First-principles data

Compound	Symmetry	Method	Result
BRbS<sub>2</sub>	R-3c	r2SCAN+rVV10	cell volume V (hexagonal axes) 1907 Å³; number of atoms in the cell 72
Al4O5	P21	r2SCAN	cell volume V 351.7 Å³; number of atoms in the cell 36; volume per atom 9.770 Å³
GeMnZn	P4/nmm	r2SCAN	cell volume V (6 atoms) 94.68 Å³
F<sub>6</sub>NaRb<sub>2</sub>Ti	Immm	r2SCAN+U	cell volume V (20 atoms) 307.6 Å³
CuLaNb<sub>2</sub>O<sub>7</sub>	I-4m2	PBEsol	cell volume V (22 atoms) 283.1 Å³; volume per atom 12.87 Å³
AgLa<sub>2</sub>O<sub>2</sub>P	P6<sub>3</sub>/mmc	r2SCAN	cell volume V 229.7 Å³; number of formula units Z 2; volume per atom 19.14 Å³
Ge<sub>6</sub>Na	Cmcm	PBEsol	cell volume V 620.1 Å³; number of formula units Z 4
L21 GaHfPd<sub>2</sub>	-	r2SCAN+rVV10	cell volume V (16 atoms) 255.8 Å³
AgAs<sub>2</sub>Ca	P4/nmm	PBEsol	cell volume V 163.8 Å³; number of formula units Z 2
RbSb<sub>2</sub>Sn<sub>2</sub>	C2/m	r2SCAN+rVV10	cell volume V 345.1 Å³; number of formula units Z 2
Ru<sub>4</sub>VZr<sub>3</sub>	Im-3m	PBEsol	cell volume V (16 atoms) 255.2 Å³; volume per atom 15.95 Å³
CuGa2Si2	P63/mmc	r2SCAN	cell volume V 184.8 Å³; number of formula units Z 2